Computed values

We ran r2SCAN+rVV10 on C₁₂H₁₂N₆O₄ [P1̄] and found that its m_e* (DOS) is 2.7 m_e, its CB effective density of states at room temperature is 1.1e+20 cm⁻³, its ΔE to next CB is 1.14 eV, its hole effective mass is 12 m_e, its hole DOS effective mass is 11 m_e and its valence band effective density of states N_v at room temperature is 9.7e+20 cm⁻³.
When MgSbO3 [R3] is calculated with HSE06 hybrid DFT, the computed VBM–CBM gap is 3.1 eV.
We ran r2SCAN meta-GGA on VNi [P2₁/m] (+0.8% uniaxial deformation along [010]) and found that its volume per atom is 12 Å^3/atom.
We ran r2SCAN meta-GGA on spinel ZnAl₂Se₄ and found that its nearest-neighbour bond length d(Zn–Se) is 2.46 Å and its nearest-neighbour bond length d(Al–Se) is 2.56 Å.
When CaLaCrTaO6 [Pc] is calculated with r2SCAN+U and HSE06 (remark: signs depend on the cell's orientation), the piezoelectric charge constant (d31) is 0.4 pC/N, the piezoelectric charge constant (d32) is 1.0 pC/N, the piezoelectric charge constant (d33) is -3.1 pC/N and the piezoelectric charge constant (d35) is -0.4 pC/N.
When YCo₄Al₈ [I4/mmm] is calculated with r2SCAN meta-GGA, the reflectance dip wavelength is 530 nm and the reflectance at the dip is 45 %.
When CuCd₂GaS₄(211) [I4̄2m] is calculated with r2SCAN meta-GGA, the surface energy σ is 0.6 J/m2.
We ran DFT (PBEsol) on SrZnOS [P63mc] and found that its E_form is -1.9 eV atom⁻¹.
When Zr₃Rh₂AuZn₃ [P6̄2m] is calculated with r2SCAN meta-GGA, the N(E_F) with SOC is 0.62 per eV per atom.
When Ti₂TaS₆ [P3̄1m] is calculated with r2SCAN+rVV10, the interband contribution to ε_2 at 3 eV is 3.9 and the interband contribution to ε_2 at 5 eV is 9.0.
We ran r2SCAN+rVV10 on C4H11NO6P2 [P-1] and found that its m_e* (DOS) is 0.92 m_e, its CB effective density of states at room temperature is 2.2e+19 cm⁻³, its ΔE to next CB is 0.69 eV, its hole effective mass is 3.5 m_e, its hole DOS effective mass is 3.5 m_e and its valence band effective density of states N_v at room temperature is 1.6e+20 cm⁻³.
When H at an interstitial site in β-Y₂Si₂O₇ [C2/m] is calculated with r2SCAN meta-GGA, the interstitial hydrogen binding energy is -2.45 eV, the V(host + one H atom) − V(host) is 1.9 Å3 and the change in total magnetic moment of the cell on adding one H atom is 1 μB.
We ran r2SCAN meta-GGA on AgHgAsS3 [Cc] and found that its second-order elastic constant C11 is 69.3 GPa, its second-order elastic constant C12 is 28.3 GPa, its second-order elastic constant C13 is 22.9 GPa, its second-order elastic constant C22 is 70.8 GPa, its second-order elastic constant C23 is 26.6 GPa and its second-order elastic constant C33 is 46.1 GPa.
We ran r2SCAN+rVV10 and r2SCAN on CdIn₂Se₄ [I4̄2m] and found that its electron Fröhlich coupling constant is 0.450, its polaron binding energy for electrons is 10 meV, its electron-polaron mass m_pol is 0.14 m_e, its hole polaron coupling constant (Froehlich alpha) is 0.972, its h⁺ polaron binding energy is 23 meV and its polaron mass for holes is 0.69 m_e.
When Sr2Pt4CuAs3 [P-4m2] is calculated with r2SCAN meta-GGA, the N(E_F) with SOC is 0.42 per eV per atom.
We ran r2SCAN meta-GGA on Sc₃Pd₄Al₂ [P3̄m1] and found that its DOS at E_F is 0.57 per eV per atom.
We ran HSE06 with spin–orbit coupling on electrons in BiIn3S4 [Cc] and found that its thermopower at 900 K for a doping level of 1e+18 cm⁻³ is -482 μV K⁻¹, its thermopower at 900 K for a doping level of 1e+19 cm⁻³ is -290 μV K⁻¹ and its thermopower at 900 K for a doping level of 1e+20 cm⁻³ is -125 μV K⁻¹.
When GdBi₇In₈S₂₄ [Cm] is calculated with r2SCAN+rVV10, the volume per atom is 25 Å^3/atom.
We ran r2SCAN+U shifted to the HSE06 gap on Ca₃Cr₂O₇ [Cmc2₁] and found that its static index of refraction (electronic only) is 2.31, its clamped-ion dielectric permittivity ε(∞) is 5.35, its optical constant n at 589 nm is 2.54, its optical birefringence (λ → ∞) is 0.149, its birefringence Δn at 589 nm is 0.227 and its direct optical absorption onset E_onset at 1 μm⁻¹ is 2.46 eV.
When F at an interstitial site in amorphous niobium-oxygen (28.6 at.% Nb and 71.4 at.% O) (site average at E_F = E_v, μ from the F₂ molecule) is calculated with HSE06 hybrid DFT (remark: this method failed its lab check; a learned potential made the glass), the formation energy in charge state 0 is -0.71 eV and the formation energy in charge state -1 is 0.20 eV.
We ran r2SCAN meta-GGA on LaCuZn [P6̄2m] and found that its mean energy for a set of vacant lattice sites is 0.49 eV.
We ran r2SCAN meta-GGA on Sr₆HfO₈ [Fm3̄m] (absolute temperature 300 K) and found that its phonon frequency at which cumulative κ_lat reaches 50% of the total is 51 1/cm and its phonon frequency at which cumulative κ_lat reaches 90% of the total is 143 1/cm.
We ran r2SCAN+rVV10 on Cs₂CaMgAs₂ [P4̄m2] and found that its mean Bader charge on cesium atoms is 0.68 e, its mean Bader charge on calcium atoms is 1.36 e, its mean Bader charge on magnesium atoms is 1.52 e and its mean Bader charge on arsenic atoms is -2.12 e.
When amorphous Ga50In31W19 oxide is calculated with r2SCAN+rVV10 (remark: a learned potential made the glass; this method failed its lab check; its conductivities tend to be low), the k_AF (T = 600 K) is 0.781 W m-1 K-1.